Simulation summary

Within HSE06 with spin–orbit coupling, the Al0.9375Ga0.0625P/GaAs0.1875P0.8125 interface, coherently strained to (001)-oriented GaAs0.0625P0.9375 is found to have an Ec(GaAs0.1875P0.8125) - Ec(Al0.9375Ga0.0625P) of 0.560 eV, an Ev(Al0.9375Ga0.0625P) - Ev(GaAs0.1875P0.8125) of -0.715 eV, a computed band gap of Al0.9375Ga0.0625P of 2.227 eV and a computed band gap of GaAs0.1875P0.8125 of 2.071 eV.

Within HSE06 with spin–orbit coupling, the Si/Si0.25Ge0.75 interface, coherently strained to (001)-oriented Si0.25Ge0.75 is found to have an Ec(Si0.25Ge0.75) - Ec(Si) of 0.693 eV, an Ev(Si) - Ev(Si0.25Ge0.75) of -0.396 eV, a computed band gap of Si of 0.627 eV and a computed band gap of Si0.25Ge0.75 of 0.925 eV.

Within HSE06 with spin–orbit coupling, the Si0.78125Ge0.21875/Ge interface, coherently strained to (001)-oriented Si0.5Ge0.5 is found to have an Ec(Ge) - Ec(Si0.78125Ge0.21875) of 0.496 eV, an Ev(Si0.78125Ge0.21875) - Ev(Ge) of -0.685 eV, a computed band gap of Si0.78125Ge0.21875 of 0.870 eV and a computed band gap of Ge of 0.681 eV.

the AlAs0.875Sb0.125/GaAs interface, coherently strained to (001)-oriented GaAs was studied in HSE06 with spin–orbit coupling, where its Ec(GaAs) - Ec(AlAs0.875Sb0.125) equals -0.031 eV, its Ev(AlAs0.875Sb0.125) - Ev(GaAs) equals -0.289 eV, its computed band gap of AlAs0.875Sb0.125 equals 1.624 eV and its computed band gap of GaAs equals 1.304 eV.

Within a dielectric-dependent hybrid with spin–orbit coupling, the PbSnO3/AgTaO3 interface, coherently strained to (001)-oriented PrScO3 (remark: this method failed a lab check: barrier for electrons) is found to have an Ec(AgTaO3) - Ec(PbSnO3) of 0.208 eV.

Within HSE06 with spin–orbit coupling, In0.9375Ga0.0625As0.9375Sb0.0625/In0.9375Ga0.0625As0.8125P0.1875 on GaSb(001) is found to have an Ec(In0.9375Ga0.0625As0.8125P0.1875) - Ec(In0.9375Ga0.0625As0.9375Sb0.0625) of 0.096 eV, an Ev(In0.9375Ga0.0625As0.9375Sb0.0625) - Ev(In0.9375Ga0.0625As0.8125P0.1875) of 0.091 eV, a computed band gap of In0.9375Ga0.0625As0.9375Sb0.0625 of 0.173 eV and a computed band gap of In0.9375Ga0.0625As0.8125P0.1875 of 0.360 eV.

LaSc0.5Lu0.5O3/SrSnO3 on SrSnO3(001) was studied in a dielectric-dependent hybrid with spin–orbit coupling (remark: this method failed a lab check: barrier for electrons), where its Ec(SrSnO3) - Ec(LaSc0.5Lu0.5O3) equals -2.906 eV.

the LaGaO3/BaTiO3 interface, coherently strained to (001)-oriented BaTiO3 was studied in a dielectric-dependent hybrid with spin–orbit coupling (remark: this method failed a lab check: barrier for electrons), where its Ec(BaTiO3) - Ec(LaGaO3) equals -1.926 eV.

Zn0.5Mg0.5S0.4375Se0.5625/ZnS0.1875Se0.8125 on ZnSe(001) was studied in HSE06 with spin–orbit coupling, where its Ec(ZnS0.1875Se0.8125) - Ec(Zn0.5Mg0.5S0.4375Se0.5625) equals -0.202 eV, its Ev(Zn0.5Mg0.5S0.4375Se0.5625) - Ev(ZnS0.1875Se0.8125) equals -0.577 eV, its computed band gap of Zn0.5Mg0.5S0.4375Se0.5625 equals 3.18 eV and its computed band gap of ZnS0.1875Se0.8125 equals 2.40 eV.

GaP0.5Sb0.5/In0.3125Al0.6875P on In0.3125Ga0.6875As(001) was studied in HSE06 with spin–orbit coupling, where its Ec(In0.3125Al0.6875P) - Ec(GaP0.5Sb0.5) equals -0.347 eV, its Ev(GaP0.5Sb0.5) - Ev(In0.3125Al0.6875P) equals 0.897 eV, its computed band gap of GaP0.5Sb0.5 equals 1.28 eV and its computed band gap of In0.3125Al0.6875P equals 1.83 eV.

Within a dielectric-dependent hybrid with spin–orbit coupling, β-In0.5Ga1.5O3/β-In0.25Ga1.75O3 on β-Al0.25In0.25Ga1.5O3(001) is found to have an Ec(β-In0.25Ga1.75O3) - Ec(β-In0.5Ga1.5O3) of 0.149 eV, a computed band gap of β-In0.5Ga1.5O3 of 4.58 eV and a computed band gap of β-In0.25Ga1.75O3 of 4.78 eV.

the In0.5Ga0.5P/AlAs0.875P0.125 interface, coherently strained to (001)-oriented GaAs was studied in HSE06 with spin–orbit coupling, where its Ec(AlAs0.875P0.125) - Ec(In0.5Ga0.5P) equals -0.100 eV, its Ev(In0.5Ga0.5P) - Ev(AlAs0.875P0.125) equals 0.134 eV, its computed band gap of In0.5Ga0.5P equals 1.94 eV and its computed band gap of AlAs0.875P0.125 equals 1.97 eV.

the In0.8125Ga0.1875As/InAs0.0625P0.9375 interface, coherently strained to (001)-oriented In0.6875Al0.3125As was studied in HSE06 with spin–orbit coupling, where its Ec(InAs0.0625P0.9375) - Ec(In0.8125Ga0.1875As) equals 0.405 eV, its Ev(In0.8125Ga0.1875As) - Ev(InAs0.0625P0.9375) equals 0.397 eV, its computed band gap of In0.8125Ga0.1875As equals 0.407 eV and its computed band gap of InAs0.0625P0.9375 equals 1.208 eV.

the MgSe0.8125Te0.1875/ZnSe0.375Te0.625 interface, coherently strained to (001)-oriented InP was studied in HSE06 with spin–orbit coupling, where its Ec(ZnSe0.375Te0.625) - Ec(MgSe0.8125Te0.1875) equals -0.070 eV, its Ev(MgSe0.8125Te0.1875) - Ev(ZnSe0.375Te0.625) equals -0.942 eV, its computed band gap of MgSe0.8125Te0.1875 equals 2.869 eV and its computed band gap of ZnSe0.375Te0.625 equals 1.857 eV.

Within HSE06 with spin–orbit coupling, the AlAs/AlAs0.8125P0.1875 interface, coherently strained to (001)-oriented GaAs is found to have an Ec(AlAs0.8125P0.1875) - Ec(AlAs) of -0.090 eV, an Ev(AlAs) - Ev(AlAs0.8125P0.1875) of 0.078 eV, a computed band gap of AlAs of 1.971 eV and a computed band gap of AlAs0.8125P0.1875 of 1.959 eV.

Within HSE06 with spin–orbit coupling, Al0.375Ga0.625As/In0.625Al0.375P on GaAs(001) is found to have an Ec(In0.625Al0.375P) - Ec(Al0.375Ga0.625As) of -0.044 eV, an Ev(Al0.375Ga0.625As) - Ev(In0.625Al0.375P) of 0.417 eV, a computed band gap of Al0.375Ga0.625As of 1.812 eV and a computed band gap of In0.625Al0.375P of 2.185 eV.